Computed values

According to PBEsol+DMFT, NbNi (P4/nmm) has a γ of 4.238 mJ/(mol K²). At the PBEsol+DMFT level, the Co-Ni-Sn compound CoNiSn (P-62m) shows a γ of 10.281 mJ/(mol K²). According to PBEsol+DMFT, the Mo-Ir compound MoIr8 (I4/mmm) has a γ of 16.344 mJ/(mol K²). At the PBEsol+DMFT level, Co2NiAl (P4/mmm) (-3% uniaxial strain along [110]) shows a γ of 58.48 mJ/(mol K²). At the PBEsol+DMFT level, the Mo-Ir-Zn compound Mo2IrZn (P4/mmm) (on the lattice of Fe2IrZn) shows a γ of 7.492 mJ/(mol K²). According to PBEsol+DMFT, ZrTi2Te6 (zirconium titanium telluride) (P-31m) has a γ of 10.170 mJ/(mol K²). According to PBEsol+DMFT, the Fe-Zn compound FeZn2 (I41/amd) has a γ of 49.56 mJ/(mol K²). At the PBEsol+DMFT level, ZrNbSi2Bi2 (P4mm) shows a γ of 4.320 mJ/(mol K²). According to PBEsol+DMFT, the Fe-Co-Mn compound FeCo4Mn (P6/mmm) (-1.2% uniaxial strain along [0001]) has a γ of 64.92 mJ/(mol K²). At the PBEsol+DMFT level, the (10-10) surface plane of Ti6Bi2P (titanium bismuth phosphide) (P-62m) (12.5 Å film) shows a γ of 19.350 mJ/(mol K²). At the PBEsol+DMFT level, Mg3TiRh4 (P4/mmm) (+2.4% uniaxial strain along [001]) shows a γ of 7.808 mJ/(mol K²). At the PBEsol+DMFT level, ZrCoGe (zirconium cobalt germanide) (Pnma) shows a γ of 6.405 mJ/(mol K²).